{"compound": "tetragonal Ag2InBS4", "space_group": "I-4, no. 82", "method": "r2SCAN meta-GGA", "remark": "signs depend on the cell's orientation", "electrons' part of the Pockels coefficient (r51) [pm/V]": 3.05, "electrons' part of the Pockels coefficient (r41) [pm/V]": -1.36, "electrons' part of the Pockels coefficient (r13) [pm/V]": 2.96, "electrons' part of the Pockels coefficient (r63) [pm/V]": -1.32}
{"compound": "SrGeF6", "space_group": "R-3m", "method": "r2SCAN meta-GGA", "hole mass (harmonic mean over directions) [m_e]": 2.744, "shear modulus (Hill average) [GPa]": 27.82, "Young's modulus (Hill average) [GPa]": 73.31, "elastic constant C11 [GPa]": 105.1, "elastic constant C12 [GPa]": 59.69}
{"compound": "monoclinic LiCuCO3", "space_group": "P21/c, no. 14", "system": "point defect O_{i}, Δμ at the growth limit of lowest defect ΔH_f", "method": "r2SCAN with HSE06 band edges", "remark": "further charges may be stable", "formation energy with Fermi level at valence band top (charge -2) [eV]": 4.86}
{"compound": "orthorhombic GaScInN3", "space_group": "Imm2, no. 44", "method": "r2SCAN+rVV10", "volume [Å³ per atom]": 11.2}
{"compound": "orthorhombic CoAsS", "space_group": "Pmn21, no. 31", "system": "point defect Br_{S}", "method": "r2SCAN with HSE06 band edges", "remark": "further charges may be stable", "transition level above valence band (+1/0) [eV]": 0.80, "transition level below conduction band (+1/0) [eV]": 0.02}
{"compound": "rhombohedral Mg2Hg2S3Se", "space_group": "R3m, no. 160", "system": "(11-20)-plane biaxial strain: -2%", "method": "HSE06 hybrid DFT", "lowest optical phonon at the zone centre (negative if imaginary) [cm⁻¹]": 21.70}
{"compound": "CrRh2", "space_group": "Cmcm", "method": "r2SCAN meta-GGA", "field gradient Vzz (Cr) [×10²¹ V/m²]": 1.05, "field gradient's asymmetry (Cr)": 0.73, "quadrupole coupling size (Cr) [MHz]": 3.80, "highest NQR line (Cr) [MHz]": 2.06}
{"compound": "triclinic Au5In4Ge", "space_group": "P1, no. 1", "method": "r2SCAN meta-GGA", "electrons per atom (filled shells, Au 5d)": 9.6, "band centre from the Fermi level (filled shells, Au 5d) [eV]": -4.89, "electrons per atom (filled shells, In 5s)": 1.4, "band centre from the Fermi level (filled shells, In 5s) [eV]": -5.19, "electrons per atom (filled shells, In 5p)": 1.9, "band centre from the Fermi level (filled shells, In 5p) [eV]": -3.86}
{"compound": "Ti2TlC MAX phase", "method": "r2SCAN + SOC", "remark": "The undoped crystal's own electrons and holes change the coefficient by 10 μV/K or more up to 10²¹ per cm³ at 300 K, up to 10²¹ at 600 K and up to 10²¹ at 900 K, and the second set's often at heavier doping and lower temperature too. Those values hang on the overlap, and on giving electrons and holes the same relaxation time. r2SCAN can close a real gap. HSE06 gives these bands no gap", "undoped Seebeck coefficient (a, 300 K) [μV/K]": 12, "undoped Seebeck coefficient (a, 600 K) [μV/K]": 23, "undoped Seebeck coefficient (a, 900 K) [μV/K]": 33, "undoped Seebeck coefficient (c, 300 K) [μV/K]": -6, "undoped Seebeck coefficient (c, 600 K) [μV/K]": -8, "undoped Seebeck coefficient (c, 900 K) [μV/K]": -16}
{"compound": "tetragonal Zn6Ge5SiAs12", "space_group": "I-4, no. 82", "method": "r2SCAN meta-GGA", "formation energy [eV per atom]": -0.24}
{"compound": "Ag2Cr2SbS6", "space_group": "C2/m", "method": "r2SCAN shifted to the HSE06 gap", "refractive index at long wavelengths": 2.89, "electronic permittivity": 8.38, "refractive index at 589 nm": 3.80, "birefringence at long wavelengths": 0.228, "birefringence at 589 nm": 1.417, "onset of direct absorption at 1 per μm [eV]": 1.05}
{"compound": "orthorhombic ordered ScTe0.75Se0.25", "space_group": "Cmmm, no. 65", "method": "r2SCAN meta-GGA", "mean Bader basin volume (Sc) [Å³]": 12.4, "mean Bader basin volume (Te) [Å³]": 37.9, "mean Bader basin volume (Se) [Å³]": 30.6}
{"compound": "orthorhombic YGa", "space_group": "Cmcm, no. 63", "method": "r2SCAN meta-GGA", "largest atomic moment [μB]": 0.10, "magnetisation [T]": 0.06, "size of the spin polarisation at Fermi level [%]": 42, "lead of parallel spins over the best other order [meV per magnetic atom]": 11}
{"compound": "triclinic ordered Hf0.25Zr0.75O2", "space_group": "P1, no. 1", "system": "point defect Nb_{Hf}", "method": "r2SCAN with HSE06 band edges", "unpaired electrons (charge +1)": 0.00, "unpaired electrons (charge 0)": 1, "unpaired electrons (charge -1)": 2}
{"compound": "monoclinic Cs5BiMo4O16", "space_group": "C2/c, no. 15", "system": "point defect V_{O}, Wyckoff position 8f (0.0, 0.08, 0.58)", "method": "r2SCAN with HSE06 band edges", "remark": "further charges may be stable", "unpaired electrons (charge +2)": 0.00, "unpaired electrons (charge +1)": 1, "unpaired electrons (charge 0)": 0.00}
{"compound": "triclinic C10H10F3NO7", "space_group": "P-1, no. 2", "method": "r2SCAN+rVV10", "energy above hull [meV/atom]": 225, "cohesive energy [eV/atom]": 4.86, "density [g/cm³]": 1.86}
{"compound": "AuTe2S", "space_group": "P-1", "method": "r2SCAN+rVV10", "absorption of a small sphere in water (400 to 700 nm) [μm²/μm³]": 11, "absorption of a small sphere in water (700 to 1350 nm) [μm²/μm³]": 4.2}
{"compound": "tetragonal YInBi", "space_group": "I4/mmm, no. 139", "method": "r2SCAN+rVV10", "volume [Å³ per atom]": 28.1}
{"compound": "tetragonal Co2NiAl", "space_group": "I-4m2, no. 119", "method": "r2SCAN meta-GGA", "wavelength (dip in reflectance) [nm]": 600, "reflectance (dip in reflectance) [%]": 53}
{"compound": "CrSiF6", "space_group": "P-1", "system": "(010) surface, ending in F over 2 F", "method": "r2SCAN+U", "tensile surface stress averaged over directions [N/m]": 0.4}
{"compound": "rhombohedral Ca3SeO6", "space_group": "R-3, no. 148", "method": "DFT (PBEsol)", "lowest optical phonon at the zone centre (negative if imaginary) [cm⁻¹]": 131.3, "mean electronic relative permittivity": 3.901, "mean lattice thermal conductivity at 300 K [W/(m K)]": 2.471, "lattice thermal conductivity across the c axis at 300 K [W/(m K)]": 2.558, "lattice thermal conductivity along the c axis at 300 K [W/(m K)]": 2.296, "mean lattice thermal conductivity at 300 K with a single isotope of each element [W/(m K)]": 2.478}
{"compound": "monoclinic Ba2Pd6PtGe", "space_group": "C2/m, no. 12", "method": "r2SCAN meta-GGA", "states at Fermi level with spin-orbit coupling [per eV per atom]": 0.30}
{"compound": "orthorhombic AgBi2InS5", "space_group": "Cmc21, no. 36", "system": "point defect In_{Bi}, 4a site (0, 0.35, 0.28), most favorable growth conditions for the defect", "method": "r2SCAN with HSE06 band edges", "remark": "further charges may be stable", "formation energy with Fermi level in mid gap [eV]": 1.10}
{"compound": "tetragonal CaRuSn", "space_group": "P4/nmm, no. 129", "method": "r2SCAN meta-GGA", "colour CIELAB (L*)": 70, "colour CIELAB (a*)": 8, "colour CIELAB (b*)": -3, "colour CIELAB (C*)": 8}